First-principles data

- Cs2Sr(CO3)2 (R-3m): r²SCAN+SOC r²SCAN energy gap with spin-orbit interaction 5.02 eV
- CuPd3Zr2 (P4mm): DFT (r2SCAN) R(450 nm) 43 %, R(550 nm) 43 %, R(633 nm) 38 %, R(650 nm) 37 %
- OsAg2KCl8 (P-1): r²SCAN+rVV10 n-type DOS effective mass 5.2 m0, conduction band effective density of states N_c at room temperature 3e+20 per cm³, energy of the next same-spin conduction band above the lowest conduction band 0.02 eV, effective mass of a hole (m*_h) 3.8 m0, hole DOS effective mass 4.2 m0, effective density of states at the valence band edge at room temperature 2.1e+20 per cm³
- Fe2SeS (P4mm): r²SCAN+rVV10 E_form -0.5 eV atom⁻¹
- NpHS (P-6m2), 237Np Mössbauer spectroscopy: DFT (r2SCAN) Np isomer shift δ (vs. NpAl2) 23 mm/s
- ruthenium: DFT (r2SCAN) square root of the c-axis mean-square displacement (MSD) of Ru at 298 K 0.050 Å, Ru RMS displacement ⊥ c at 298 K 0.048 Å
- Ti2MgHfP2 (I4mm): DFT (PBEsol) elastic stiffness coefficient c44 71.69 GPa, Hill-averaged Poisson ratio 0.304, polycrystalline P-wave velocity 5.792 km/s, polycrystalline shear wave velocity 3.075 km/s, Debye temperature derived from elastic moduli 406.9 K
- Pd5B2/SiGe (110) contact: r²SCAN with HSE06 band edges (remark: this method failed its lab check) Schottky barrier height for electrons 0.74 eV, Schottky barrier height for holes 0.29 eV
- InPd5As (P4/mmm): DFT (r2SCAN) λ_ep 0.11, relative contribution of the three lowest phonon branches to λ 31 %, critical temperature for superconductivity 0.00 K, T_c (anisotropic) 0.00 K, phonon-enhanced Sommerfeld coefficient 2.7 mJ/(K² mol of formula units), total DOS at the Fermi level (both spins) 0.15 per eV per atom
- Hf2BSe (R-3m): DFT (r2SCAN) shear modulus μ 103 GPa, tensile modulus 247 GPa, Poisson's ratio 0.21, density ρ 10.9 g/cc, bulk modulus −V(∂P/∂V) 141 GPa, universal anisotropy index A^U 0.19
- europium(III) iodide (Cmcm), (010) facet: r²SCAN+rVV10 γ_surf 0.1 J m-2
- Os2Mg4LiH13 (P63/mmc), lithium antisite on the magnesium site (Li_Mg), site 4f at 1/3 2/3 0.55: DD-RSH-CAM (-/+) transition level above the valence band 2.11 eV, (-/+) transition level below the conduction band 3.69 eV